Computed values

Task: estimate the PBEsol result for tetragonal Ba2O5Ti2 in P4/mmm, tetragonal.
Answer: volume of the unit cell (Z = 1) 125.8 Å³

Task: estimate the r2SCAN+SOC result for orthorhombic Rh2Ru3Sc6 in Immm, orthorhombic.
Answer: unit-cell volume 389.1 Å³, number of atoms in the cell 22 and volume per atom 17.69 Å³

Q: What does PBEsol give for monoclinic LuS4Sc2 in C2/m, monoclinic?
A: The cell volume (Z = 2) is 281.9 Å³.

Q: What does HSE06 give for monoclinic Ag7Au2PdSn2 in Cm, monoclinic?
A: The volume of the conventional unit cell is 437.7 Å³ and the number of formula units Z is 2.

Q: What does HSE06 give for orthorhombic Cd6PdPtSr2 in Amm2, orthorhombic?
A: The volume of the conventional unit cell is 504.7 Å³ and the number of formula units Z is 2.

Q: What does HSE06 give for tetragonal Ag2AlBaMg in I-4m2, tetragonal?
A: The unit cell volume (Z = 2) is 255.8 Å³ and the volume per atom is 25.58 Å³.

Q: What does r2SCAN+rVV10 give for trigonal AgS4Ta2 in P-3m1, trigonal?
A: The cell volume is 127.2 Å³, the number of atoms in the cell is 7 and the volume per atom is 18.17 Å³.

Q: What does PBEsol give for rhombohedral As3B4GaSb2 in R3m, rhombohedral?
A: The unit-cell volume (hexagonal axes, 30 atoms) is 514.4 Å³.

Task: estimate the r²SCAN result for LiYNiGe in F-43m.
Answer: unit-cell volume (16 atoms) 246.6 Å³

Q: What does r²SCAN give for Ti3GaC in Cmcm?
A: The conventional cell volume (20 atoms) is 281.0 Å³.

Task: estimate the r2SCAN+rVV10 result for AgCuHgSnTe4 in I-4.
Answer: unit cell volume (16 atoms) 503.0 Å³

Q: What does EAM (force field) give for Pt in Fm-3m?
A: The volume of the conventional unit cell (4 atoms) is 60.24 Å³.

Q: What does r2SCAN+rVV10 give for tetragonal LaMg2Sb2 in I4/mmm, tetragonal?
A: The volume of the conventional unit cell is 267.4 Å³ and the number of formula units Z is 2.

Task: estimate the r²SCAN result for hexagonal EuPd2Pt3 in P6/mmm, hexagonal.
Answer: unit-cell volume 109.6 Å³ and number of formula units Z 1

Task: estimate the r2SCAN+U result for triclinic Mn8O48SiTe8Y7 in P1, triclinic.
Answer: unit cell volume (72 atoms) 879.8 Å³

Q: What does r²SCAN give for cubic CoRh2Zn in Fm-3m, cubic?
A: The cell volume V (Z = 4) is 210.9 Å³.

Task: estimate the PET-OMat-S (machine-learned potential) result for rhombohedral Al5Ga2Sb7 in R3m, rhombohedral.
Answer: unit cell volume (hexagonal axes) 1267 Å³ and number of atoms in the cell 42

Task: estimate the PBEsol result for orthorhombic IrSi2Ti in Pmmm, orthorhombic.
Answer: volume of the unit cell 53.93 Å³ and number of atoms in the cell 4

Q: What does r2SCAN+U give for triclinic CuMo2O6 in P-1, triclinic?
A: The cell volume (18 atoms) is 251.6 Å³.

Task: estimate the GAM result for hexagonal C3Nb4Ti in P63/mmc, hexagonal.
Answer: unit cell volume (Z = 2) 209.1 Å³

Task: estimate the MS-B86bl result for tetragonal Cl5Cs2Zn in P4/mmm, tetragonal.
Answer: conventional cell volume 300.7 Å³ and number of atoms in the cell 8

Task: estimate the r²SCAN result for rhombohedral H9Mn4 in R-3m, rhombohedral.
Answer: volume of the unit cell (hexagonal axes, 39 atoms) 243.8 Å³ and volume per atom 6.250 Å³

Task: estimate the PBE result for hexagonal PtRu3 in P-6m2, hexagonal.
Answer: volume of the conventional unit cell 57.11 Å³, number of atoms in the cell 4 and volume per atom 14.28 Å³

Q: What does PBEsol give for SrZnO2 in R-3m?
A: The conventional cell volume (hexagonal axes, 12 atoms) is 222.9 Å³.

Q: What does r2SCAN+rVV10 give for triclinic Bi2GaSnTe6 in P-1, triclinic?
A: The unit-cell volume is 2704 Å³ and the number of formula units Z is 8.

Q: What does r²SCAN give for LiMnO4 in Cmcm?
A: The unit cell volume (24 atoms) is 285.1 Å³ and the volume per atom is 11.88 Å³.

Q: What does r²SCAN give for hexagonal CHf3N2 in P6322, hexagonal?
A: The cell volume V is 141.9 Å³ and the number of atoms in the cell is 12.

Q: What does Stillinger-Weber (force field) give for monoclinic Cd4S3Te in Pm, monoclinic?
A: The volume of the conventional unit cell is 215.2 Å³ and the number of formula units Z is 1.

Q: What does r²SCAN give for orthorhombic FeLa2Ni9 in Immm, orthorhombic?
A: The unit cell volume (Z = 2) is 340.8 Å³.

Task: estimate the vdW-DF2 result for tetragonal Pd2Si in I4/mmm, tetragonal.
Answer: cell volume 94.97 Å³ and number of formula units Z 2

Task: estimate the HSE06 result for triclinic In3O7Ta in P-1, triclinic.
Answer: unit cell volume (22 atoms) 271.3 Å³

Task: estimate the r²SCAN result for trigonal Ba2S in P-3m1, trigonal.
Answer: unit cell volume 139.0 Å³ and number of formula units Z 1